When Y2Pd3AuSi4 (space group P-4m2, no. 115) is calculated with DFT (r2SCAN), the mean Bader basin volume (Y) is 15.3 Å³, the mean Bader basin volume (Pd) is 19.0 Å³, the mean Bader basin volume (Au) is 21.8 Å³ and the mean Bader basin volume (Si) is 15.9 Å³. When NH3 (space group P213) is calculated with r2SCAN+rVV10, the mean Bader basin volume (N) is 18.2 Å³ and the mean Bader basin volume (H) is 3.7 Å³. When ThGe2 (space group Cmcm) is calculated with DFT (r2SCAN), the mean Bader basin volume (Th) is 23.3 Å³ and the mean Bader basin volume (Ge) is 23.7 Å³. When SrZn4 (space group I4/mmm, no. 139) is calculated with DFT (r2SCAN), the mean Bader basin volume (Sr) is 19.3 Å³ and the mean Bader basin volume (Zn) is 20.2 Å³. We ran DFT (r2SCAN) on FeRu2Ir6 (space group C2/m, no. 12) and found that its mean Bader basin volume (Fe) is 9.5 Å³, its mean Bader basin volume (Ru) is 13.0 Å³ and its mean Bader basin volume (Ir) is 14.9 Å³. We ran DFT (r2SCAN) on SrPdZn2Sn (space group Imm2) and found that its mean Bader basin volume (Sr) is 19.7 Å³, its mean Bader basin volume (Pd) is 24.1 Å³, its mean Bader basin volume (Zn) is 19.0 Å³ and its mean Bader basin volume (Sn) is 28.1 Å³. We ran DFT (r2SCAN) on Nd4Ni7In8 (space group Cmmm, no. 65) and found that its mean Bader basin volume (Nd) is 20.8 Å³, its mean Bader basin volume (Ni) is 16.3 Å³ and its mean Bader basin volume (In) is 22.7 Å³. We ran DFT (r2SCAN) on SrMg2Ga2 (space group I4/mmm, no. 139) and found that its mean Bader basin volume (Sr) is 21.0 Å³, its mean Bader basin volume (Mg) is 9.0 Å³ and its mean Bader basin volume (Ga) is 40.6 Å³. When K2Li2GeO4 (space group P-1, no. 2) is calculated with DFT (r2SCAN), the mean Bader basin volume (K) is 19.3 Å³, the mean Bader basin volume (Li) is 2.9 Å³, the mean Bader basin volume (Ge) is 8.2 Å³ and the mean Bader basin volume (O) is 18.0 Å³. When Y5Pt2Sb (space group I4/mcm, no. 140) is calculated with DFT (r2SCAN), the mean Bader basin volume (Y) is 18.2 Å³, the mean Bader basin volume (Pt) is 34.3 Å³ and the mean Bader basin volume (Sb) is 43.6 Å³. We ran DFT (r2SCAN) on Y2Au2Zn (space group P4/mbm, no. 127) and found that its mean Bader basin volume (Y) is 15.7 Å³, its mean Bader basin volume (Au) is 29.0 Å³ and its mean Bader basin volume (Zn) is 23.5 Å³. We ran DFT (r2SCAN) on VNi2Al5 (space group I4/mmm) and found that its mean Bader basin volume (V) is 15.0 Å³, its mean Bader basin volume (Ni) is 19.1 Å³ and its mean Bader basin volume (Al) is 10.5 Å³. We ran DFT (r2SCAN) on Y2Fe17N3 (space group P63/mmc, no. 194) and found that its mean Bader basin volume (Y) is 14.2 Å³, its mean Bader basin volume (Fe) is 12.6 Å³ and its mean Bader basin volume (N) is 10.3 Å³. When Mg2Pt2Al (space group Immm) is calculated with DFT (r2SCAN), the mean Bader basin volume (Mg) is 6.0 Å³, the mean Bader basin volume (Pt) is 33.1 Å³ and the mean Bader basin volume (Al) is 8.1 Å³. When Li5Ca7Sn11 (space group Cmcm, no. 63) is calculated with DFT (r2SCAN), the mean Bader basin volume (Li) is 4.2 Å³, the mean Bader basin volume (Ca) is 16.0 Å³ and the mean Bader basin volume (Sn) is 45.2 Å³. When MnNiSi (space group Pnma) is calculated with DFT (r2SCAN), the mean Bader basin volume (Mn) is 10.8 Å³, the mean Bader basin volume (Ni) is 12.3 Å³ and the mean Bader basin volume (Si) is 12.8 Å³.